Simulation summary

stannite CuZn2GaSe4 (#121), positive charge carriers (holes) by HSE06 + SOC -> peak thermoelectric power factor per relaxation time at 300 K 9.2 ×10¹⁰ W/(m K² s), peak thermoelectric power factor per relaxation time at 600 K 33 ×10¹⁰ W/(m K² s), peak thermoelectric power factor per relaxation time at 900 K 60 ×10¹⁰ W/(m K² s)
In2ZrF6 (#164) by HSE06+D3 -> ω_max(Γ) in HSE06 without LO-TO splitting 610 cm⁻¹, strongest IR line intensity normalized to the sum of all IR intensities, calculated with HSE06 57 %, HSE06 integrated intensity of the strongest infrared band 2786 km/mol per formula unit, volume-normalised total infrared band strength at the HSE06 level 25.84 km/mol per Å³, position of the strongest IR peak (HSE06) 446 cm⁻¹
Ca3P6O6N8 (#147), positive charge carriers (holes) by r2SCAN + SOC -> thermoelectric power (TEP) at 300 K with doping of 1e+18 per cubic centimetre 613 uV/K, thermoelectric power (TEP) at 300 K with doping of 1e+19 per cubic centimetre 415 uV/K, thermoelectric power (TEP) at 300 K with doping of 1e+20 per cubic centimetre 220 uV/K, thermoelectric power (TEP) at 300 K with doping of 1e+21 per cubic centimetre 53 uV/K
C7H4BrNO (#4) by r2SCAN+D3(BJ)-ATM -> electron band mass 5.48 mₑ